MoMg2SrN4 (space group Pmn2_1) was studied in r²SCAN, where its Sr root mean square displacement (1D RMSD) at 298 K equals 0.091 Å, its Mg root mean square displacement (1D RMSD) at 298 K equals 0.082 Å, its Mo root mean square displacement (1D RMSD) at 298 K equals 0.063 Å and its N root mean square displacement (1D RMSD) at 298 K equals 0.085 Å.
Within r2SCAN+rVV10, GaBa3S4Br (space group Pnma) is found to have a Ba root mean square displacement (1D RMSD) at 298 K of 0.112 Å, a Ga root mean square displacement (1D RMSD) at 298 K of 0.094 Å, a S root mean square displacement (1D RMSD) at 298 K of 0.120 Å and a Br root mean square displacement (1D RMSD) at 298 K of 0.120 Å.